DFT results

| Compound | Space group | System | Theory | Remark | Surface energy [J/m²] |
|---|---|---|---|---|---|
| AgCd₃ | Fm3̄m | (211) facet | DFT (r2SCAN) | - | 0.58 |
| V₅Pd | C2/m | (010) facet, slab thickness = 9.1 Å | DFT (r2SCAN) | - | 2.82 |
| WMo | Cmmm | (110) surface | DFT (r2SCAN) | - | 3.44 |
| Ta₄VMo | P4/mmm | (101) facet, slab thickness = 12.1 Å | mBEEF | doubtful: it includes the strain energy of another functional's geometry | 2.85 |
| Mg₄Rh₅Ge | P4/mmm | (110) facet, slab thickness = 6.5 Å | DFT (r2SCAN) | - | 1.65 |
| Sr₂InPaO₆ | P2₁/c | (112̄) facet | DFT (r2SCAN) | - | 1.14 |
| CoMn₂O₄ | I4₁/amd | (110) facet | DFT (r2SCAN) | - | 1.16 |
| Li12Ca2La2Te3 | R-3m | (10-14) surface | DFT (r2SCAN) | - | 0.49 |